compound & space group & theory & mean Bader charge on mercury atoms [e] & mean Bader charge on tellurium atoms [e] & mean Bader charge on sulfur atoms [e] \\
\hline
Hg2TeS & P-4m2 & r2SCAN+rVV10 & 0.38 & -0.15 & -0.60 \\